DFT results

antiperovskite Ca<sub>3</sub>SbN | r2SCAN+rVV10 | unit cell volume: 112.6 Å³ | number of atoms in the cell: 5 | volume per atom: 22.52 Å³